First-principles data

At the r2SCAN level, C2 La1 Rh1 (space group P41, #76) shows a La 5d partial density of states at the Fermi level per eV per La atom of 0.079, a La 4f partial density of states at the Fermi level per eV per La atom of 0.013, a Rh 4d partial density of states at the Fermi level per eV per Rh atom of 0.082 and a C 2p partial density of states at the Fermi level per eV per C atom of 0.028.
At the r2SCAN level, As2 Au1 Sr1 (space group Cmcm, #63) shows a Sr 4d partial density of states at the Fermi level per eV per Sr atom of 0.17, an Au 5d partial density of states at the Fermi level per eV per Au atom of 0.18, an As 4s partial density of states at the Fermi level per eV per As atom of 0.037 and an As 4p partial density of states at the Fermi level per eV per As atom of 0.53.
According to r2SCAN, Ge2 Ni3 Y1 (space group C2/m, #12) has an Y 4d partial density of states at the Fermi level per eV per Y atom of 0.48, a Ni 3d partial density of states at the Fermi level per eV per Ni atom of 0.54, a Ge 4s partial density of states at the Fermi level per eV per Ge atom of 0.023 and a Ge 4p partial density of states at the Fermi level per eV per Ge atom of 0.33.
According to r2SCAN, BaCa2Au6 (space group Immm) has a Ba 5d partial density of states at the Fermi level per eV per Ba atom of 0.33, a Ca 3d partial density of states at the Fermi level per eV per Ca atom of 0.21 and an Au 5d partial density of states at the Fermi level per eV per Au atom of 0.031.